DFT results

With r2SCAN, we obtain for Y2Pd2Sn (space group Cmmm) a reflectance (450 nm) of 48 %, a reflectance (550 nm) of 47 %, a reflectance (633 nm) of 50 % and a reflectance (650 nm) of 50 %.

Calculations on hexagonal Fe3RuY2 (space group P6_3/mmc) with r2SCAN yield a reflectance (450 nm) of 52 %, a reflectance (550 nm) of 54 %, a reflectance (633 nm) of 56 % and a reflectance (650 nm) of 57 %.